Computed values

Task: estimate the r²SCAN result for Mg2AgIn8 (P4/mmm).
Answer: real part of the dielectric function at 633 nm -38 and imaginary part of the dielectric function at 633 nm 18

Q: What does r²SCAN give for BaCaPd₂P₂ (P3̄m1, no. 164)?
A: The real part of the dielectric function at 633 nm is -0.28 and the imaginary part of the dielectric function at 633 nm is 6.5.

Q: What does r²SCAN give for Ni₇Au₂ (P3̄1m, no. 162)?
A: The real part of the dielectric function at 633 nm is -15 and the imaginary part of the dielectric function at 633 nm is 18.

Task: estimate the r²SCAN result for La4Au5Ge2 (P2/m).
Answer: real part of the dielectric function at 633 nm -3.1 and imaginary part of the dielectric function at 633 nm 17

Task: estimate the r²SCAN result for La₃AuC (P2₁/m, no. 11).
Answer: real part of the dielectric function at 633 nm 1.1 and imaginary part of the dielectric function at 633 nm 14

Q: What does r²SCAN give for MgZr2Pt (P4mm)?
A: The real part of the dielectric function at 633 nm is -4.5 and the imaginary part of the dielectric function at 633 nm is 24.

Q: What does r2SCAN+rVV10 give for La₆SbSe₅ (C2/m, no. 12)?
A: The real part of the dielectric function at 633 nm is 1.5 and the imaginary part of the dielectric function at 633 nm is 2.4.

Task: estimate the r²SCAN result for AuNpN (P4/nmm, no. 129).
Answer: real part of the dielectric function at 633 nm 2.1 and imaginary part of the dielectric function at 633 nm 18

Q: What does r²SCAN give for HfNbRh₆ (P6̄m2, no. 187)?
A: The real part of the dielectric function at 633 nm is 13 and the imaginary part of the dielectric function at 633 nm is 33.

Task: estimate the r2SCAN+U result for CuPdRh₂O₆ (Cmmm, no. 65).
Answer: real part of the dielectric function at 633 nm 9.1 and imaginary part of the dielectric function at 633 nm 5.8

Task: estimate the r²SCAN result for TiNiGa (P6̄2m, no. 189).
Answer: real part of the dielectric function at 633 nm 4.5 and imaginary part of the dielectric function at 633 nm 31

Q: What does r²SCAN give for Ti₄IrZn (P4/mmm, no. 123)?
A: The real part of the dielectric function at 633 nm is 3.2 and the imaginary part of the dielectric function at 633 nm is 32.

Q: What does r²SCAN give for SrMo₂Ge₂C (P4/mmm, no. 123)?
A: The real part of the dielectric function at 633 nm is 3.9 and the imaginary part of the dielectric function at 633 nm is 21.

Task: estimate the r²SCAN result for Ni₂ZrGe (Cmcm, no. 63).
Answer: real part of the dielectric function at 633 nm -1.3 and imaginary part of the dielectric function at 633 nm 24

Q: What does r²SCAN give for CaLa3Zn2 (P4/mmm)?
A: The real part of the dielectric function at 633 nm is -9.0 and the imaginary part of the dielectric function at 633 nm is 16.

Task: estimate the r²SCAN result for ThRu₃C (Pm3̄m, no. 221).
Answer: real part of the dielectric function at 633 nm 10 and imaginary part of the dielectric function at 633 nm 17

Task: estimate the r²SCAN result for IrInSn₂ (Cmcm, no. 63).
Answer: real part of the dielectric function at 633 nm 7.1 and imaginary part of the dielectric function at 633 nm 33

Task: estimate the r²SCAN result for LaBi2O4Se (P4/mmm).
Answer: real part of the dielectric function at 633 nm 4.8 and imaginary part of the dielectric function at 633 nm 1.3

Q: What does r²SCAN give for ScCoIr₂B (P4/mmm, no. 123)?
A: The real part of the dielectric function at 633 nm is 15 and the imaginary part of the dielectric function at 633 nm is 16.

Q: What does r²SCAN give for Pd₅Cu₄Ga (P4/mmm, no. 123)?
A: The real part of the dielectric function at 633 nm is -9.9 and the imaginary part of the dielectric function at 633 nm is 17.

Q: What does r²SCAN give for Ba₆Ag₅Bi (Immm, no. 71)?
A: The real part of the dielectric function at 633 nm is 0.39 and the imaginary part of the dielectric function at 633 nm is 10.

Task: estimate the r²SCAN result for V₂FeRu₃ (P4/mmm, no. 123).
Answer: real part of the dielectric function at 633 nm 15 and imaginary part of the dielectric function at 633 nm 37

Task: estimate the r²SCAN result for YCu₄ZnGa₂ (R3̄m, no. 166).
Answer: real part of the dielectric function at 633 nm -13 and imaginary part of the dielectric function at 633 nm 9.6

Task: estimate the r²SCAN result for L12 MnPd3 (Pm-3m).
Answer: real part of the dielectric function at 633 nm -3.3 and imaginary part of the dielectric function at 633 nm 19